At the r2SCAN+rVV10 level, RaAg2GeS4 (P3121) shows a cell volume (Z = 3) of 592.1 Å³.

At the PET-OMat-S (machine-learned potential) level, LiTiPt6 (P4/mmm) shows a unit-cell volume (Z = 1) of 119.3 Å³.

According to MACE-MPA-0 (machine-learned potential), TiW2NbC4 (Pmm2) has a unit cell volume of 85.52 Å³ and a number of atoms in the cell of 8.

At the r2SCAN level, Cs2O2 (Immm) shows a volume of the conventional unit cell of 210.4 Å³ and a number of atoms in the cell of 8.

At the r2SCAN level, pyrochlore Lu2Ti2O7 (Fd-3m) shows a unit cell volume of 999.7 Å³, a number of formula units Z of 8 and a volume per atom of 11.36 Å³.

At the PET-OMat-S (machine-learned potential) level, ScBN2 (R3m) shows a cell volume (hexagonal axes) of 122.3 Å³ and a number of atoms in the cell of 12.

According to HSE06, Ba2ZnO3 (Immm) has a unit-cell volume (12 atoms) of 203.8 Å³.

According to r2SCAN-L, Sb2O3 (R-3c) has a unit cell volume (hexagonal axes, 30 atoms) of 470.6 Å³.

At the HSE06+D3 level, CB4Cl6O (R3m) shows a volume of the conventional unit cell (hexagonal axes) of 829.6 Å³ and a number of formula units Z of 3.

At the PBEsol level, RuCo4Ni2 (Cm) shows a unit cell volume of 151.7 Å³ and a number of formula units Z of 2.

According to r2SCAN, La2AuSi (P21/m) has a volume of the unit cell (8 atoms) of 218.7 Å³ and a volume per atom of 27.34 Å³.

At the revPBE+D3 level, hexagonal MnPtGa shows a cell volume V (Z = 2) of 86.04 Å³.

At the r2SCAN level, RbKH2I4 (I422) shows a conventional cell volume of 1754 Å³ and a number of atoms in the cell of 48.

According to PBEsol, K2NaGeOF5 (I4mm) has a unit-cell volume (Z = 2) of 280.5 Å³ and a volume per atom of 14.03 Å³.

At the PBE level, In4Sb3As (P-43m) shows a volume of the conventional unit cell of 280.5 Å³, a number of formula units Z of 1 and a volume per atom of 35.06 Å³.

At the rVV10 level, tetragonal FeTe (P4/nmm) shows a cell volume of 93.12 Å³ and a number of atoms in the cell of 4.

At the HSE06 level, TiNb2 (Cmmm) shows a cell volume V of 211.0 Å³ and a number of atoms in the cell of 12.

At the AM05 level, Tl2ZnI4 (P21) shows a cell volume of 543.1 Å³ and a number of formula units Z of 2.

At the PBEsol level, CsKCd2As2 (P-3m1) shows a unit cell volume of 189.9 Å³ and a number of formula units Z of 1.

According to PBEsol, NbW2Mo2Si10 (Fmmm) has a unit cell volume (60 atoms) of 812.2 Å³.

At the BLYP level, Ni5GeSi (P4/mmm) shows a volume of the conventional unit cell of 87.38 Å³ and a number of atoms in the cell of 7.

According to PBEsol, Hg2ZnSTe2 (Cm) has a volume of the unit cell (12 atoms) of 346.7 Å³ and a volume per atom of 28.89 Å³.

At the PBEsol level, In2Ga3SbAs4 (R3m) shows a unit cell volume (hexagonal axes) of 783.0 Å³, a number of formula units Z of 3 and a volume per atom of 26.10 Å³.

According to r2SCAN, InTh2N3 (P3m1) has a volume of the conventional unit cell of 119.5 Å³ and a number of atoms in the cell of 6.

According to r2SCAN, In4P2BiSb (Cm) has a unit cell volume of 496.3 Å³ and a number of atoms in the cell of 16.

According to r2SCAN, MgRuBi (I4/mmm) has a cell volume (12 atoms) of 248.0 Å³.

At the PET-MAD-S 1.6+D3(BJ) (machine-learned potential) level, MgZnH2F2 (Cmmm) shows a conventional cell volume of 124.5 Å³ and a number of formula units Z of 2.

At the r2SCAN+rVV10 level, PdSeS (Cc) shows a volume of the conventional unit cell of 229.8 Å³ and a number of atoms in the cell of 12.

According to PET-MAD-S 1.6 (machine-learned potential), Sr2HfTiO6 (P4/mmm) has a unit cell volume (10 atoms) of 129.3 Å³.

According to r2SCAN, MoIrSi (Pnma) has a unit cell volume of 170.0 Å³, a number of formula units Z of 4 and a volume per atom of 14.17 Å³.

At the HSE06 level, Mg4SnS4Te (R3m) shows a cell volume V (hexagonal axes, Z = 3) of 613.5 Å³ and a volume per atom of 20.45 Å³.

According to r2SCAN, SrNb2O4 (Pbcm) has a unit cell volume (Z = 4) of 375.2 Å³.